First-principles data

crystal; space group; theory; Young's modulus in HSE06 [GPa]; shear modulus in HSE06 [GPa]; bulk modulus [GPa]
Al2 Cr1 La2 O9 Sr1; I4/mmm, No. 139; HSE06; 320; 129; 204